Ba3Au2Al4 in C2/m
functional: DFT-r2SCAN
mean Bader basin volume (Ba): 29.9 Å³
mean Bader basin volume (Au): 39.6 Å³
mean Bader basin volume (Al): 22.6 Å³

orthorhombic Ba(NH3)(BH4)2 in Pnma, #62
functional: DFT-r2SCAN
mean Bader basin volume (Ba): 25.5 Å³
mean Bader basin volume (B): 3.6 Å³
mean Bader basin volume (N): 17.2 Å³
mean Bader basin volume (H): 8.7 Å³

trigonal Ni2SbTe in P-3m1, #164
functional: r2SCAN+rVV10
mean Bader basin volume (Ni): 12.6 Å³
mean Bader basin volume (Sb): 19.9 Å³
mean Bader basin volume (Te): 30.7 Å³

monoclinic Ni2Pt3Cu4 in C2/m, #12
functional: DFT-r2SCAN
mean Bader basin volume (Ni): 10.6 Å³
mean Bader basin volume (Pt): 17.1 Å³
mean Bader basin volume (Cu): 10.6 Å³

hexagonal Mn4ZnSnC2 in P-6m2, #187
functional: DFT-r2SCAN
mean Bader basin volume (Mn): 10.4 Å³
mean Bader basin volume (Zn): 16.8 Å³
mean Bader basin volume (Sn): 21.4 Å³
mean Bader basin volume (C): 10.1 Å³

monoclinic MgNpS3 in P21/m, #11
functional: DFT-r2SCAN
mean Bader basin volume (Mg): 5.7 Å³
mean Bader basin volume (Np): 18.6 Å³
mean Bader basin volume (S): 26.9 Å³

hexagonal YbPdIn in P-62m, #189
functional: DFT-r2SCAN
mean Bader basin volume (Yb): 16.7 Å³
mean Bader basin volume (Pd): 25.1 Å³
mean Bader basin volume (In): 23.6 Å³

orthorhombic BaCa5Zn6 in Cmmm, #65
functional: DFT-r2SCAN
mean Bader basin volume (Ba): 28.5 Å³
mean Bader basin volume (Ca): 15.9 Å³
mean Bader basin volume (Zn): 33.9 Å³

trigonal LiMn3Se2S4 in P-3m1, #164
functional: r2SCAN+rVV10
mean Bader basin volume (Li): 3.4 Å³
mean Bader basin volume (Mn): 9.7 Å³
mean Bader basin volume (Se): 25.5 Å³
mean Bader basin volume (S): 24.1 Å³

orthorhombic In3Te in Pmmn, #59
functional: r2SCAN+rVV10
mean Bader basin volume (In): 25.8 Å³
mean Bader basin volume (Te): 35.4 Å³

orthorhombic BiScO3 in Pnma, #62
functional: DFT-r2SCAN
mean Bader basin volume (Bi): 17.3 Å³
mean Bader basin volume (Sc): 8.3 Å³
mean Bader basin volume (O): 13.3 Å³

orthorhombic Sr2MgRhO5 in Cmc21, #36
functional: DFT-r2SCAN
mean Bader basin volume (Sr): 15.2 Å³
mean Bader basin volume (Mg): 5.0 Å³
mean Bader basin volume (Rh): 11.8 Å³
mean Bader basin volume (O): 13.5 Å³

triclinic Fe13Ge2 in P-1, #2
functional: DFT-r2SCAN
mean Bader basin volume (Fe): 11.5 Å³
mean Bader basin volume (Ge): 14.8 Å³

orthorhombic YPt2Ge in Cmcm, #63
functional: DFT-r2SCAN
mean Bader basin volume (Y): 13.9 Å³
mean Bader basin volume (Pt): 22.1 Å³
mean Bader basin volume (Ge): 14.0 Å³

orthorhombic Sr2AgGa2 in Amm2, #38
functional: DFT-r2SCAN
mean Bader basin volume (Sr): 20.5 Å³
mean Bader basin volume (Ag): 28.5 Å³
mean Bader basin volume (Ga): 32.0 Å³

monoclinic ScNi3Zn9 in C2/m, #12
functional: DFT-r2SCAN
mean Bader basin volume (Sc): 11.8 Å³
mean Bader basin volume (Ni): 13.3 Å³
mean Bader basin volume (Zn): 14.0 Å³

NaTlPuCl6 in P-31c
functional: r2SCAN+U
mean Bader basin volume (Na): 9.3 Å³
mean Bader basin volume (Tl): 33.9 Å³
mean Bader basin volume (Pu): 18.1 Å³
mean Bader basin volume (Cl): 36.2 Å³

Y3SeS2 in P-3m1
functional: DFT-r2SCAN
mean Bader basin volume (Y): 15.6 Å³
mean Bader basin volume (Se): 31.0 Å³
mean Bader basin volume (S): 27.1 Å³

monoclinic Pd8BAs2 in C2/m, #12
functional: DFT-r2SCAN
mean Bader basin volume (Pd): 15.3 Å³
mean Bader basin volume (B): 7.6 Å³
mean Bader basin volume (As): 14.3 Å³

U2Co3BeSi4 in P-4m2
functional: DFT-r2SCAN
mean Bader basin volume (U): 19.1 Å³
mean Bader basin volume (Co): 13.8 Å³
mean Bader basin volume (Be): 3.0 Å³
mean Bader basin volume (Si): 15.3 Å³

orthorhombic Ba2OS in Pnma, #62
functional: r2SCAN+rVV10
mean Bader basin volume (Ba): 29.5 Å³
mean Bader basin volume (O): 22.6 Å³
mean Bader basin volume (S): 37.2 Å³

orthorhombic LaFeO3 in Pnma
functional: r2SCAN+U
mean Bader basin volume (La): 17.5 Å³
mean Bader basin volume (Fe): 7.3 Å³
mean Bader basin volume (O): 12.1 Å³

monoclinic CaNb4O8 in Cm, #8
functional: DFT-r2SCAN
mean Bader basin volume (Ca): 11.5 Å³
mean Bader basin volume (Nb): 11.9 Å³
mean Bader basin volume (O): 12.6 Å³

EuMg5As4 in P-3m1
functional: DFT-r2SCAN
mean Bader basin volume (Eu): 21.1 Å³
mean Bader basin volume (Mg): 6.8 Å³
mean Bader basin volume (As): 43.0 Å³

orthorhombic V2FeSi in Ama2, #40
functional: DFT-r2SCAN
mean Bader basin volume (V): 10.2 Å³
mean Bader basin volume (Fe): 12.4 Å³
mean Bader basin volume (Si): 15.5 Å³

monoclinic C4H8Br2N4 in P21/c, #14
functional: r2SCAN+rVV10
mean Bader basin volume (C): 8.7 Å³
mean Bader basin volume (H): 4.9 Å³
mean Bader basin volume (N): 13.2 Å³
mean Bader basin volume (Br): 38.4 Å³

Mn2TiSnO6 in R3
functional: r2SCAN+U
mean Bader basin volume (Mn): 10.2 Å³
mean Bader basin volume (Ti): 6.9 Å³
mean Bader basin volume (Sn): 9.8 Å³
mean Bader basin volume (O): 12.5 Å³

tetragonal Ti2NbRu3 in P4/mmm, #123
functional: DFT-r2SCAN
mean Bader basin volume (Ti): 9.1 Å³
mean Bader basin volume (Nb): 13.3 Å³
mean Bader basin volume (Ru): 19.2 Å³

Cu11Sb3 in Amm2
functional: DFT-r2SCAN
mean Bader basin volume (Cu): 12.3 Å³
mean Bader basin volume (Sb): 20.2 Å³

Na6IrO6 in R-3
functional: DFT-r2SCAN
mean Bader basin volume (Na): 8.8 Å³
mean Bader basin volume (Ir): 11.0 Å³
mean Bader basin volume (O): 16.7 Å³

orthorhombic Cs2Pd3US6 in Fmmm, #69
functional: r2SCAN+rVV10
mean Bader basin volume (Cs): 36.7 Å³
mean Bader basin volume (Pd): 19.6 Å³
mean Bader basin volume (U): 19.0 Å³
mean Bader basin volume (S): 26.9 Å³

monoclinic ordered Ba0.5Sr0.5LaSe2 in P2/m, #10
functional: r2SCAN+rVV10
mean Bader basin volume (Ba): 27.1 Å³
mean Bader basin volume (Sr): 20.0 Å³
mean Bader basin volume (La): 23.8 Å³
mean Bader basin volume (Se): 36.8 Å³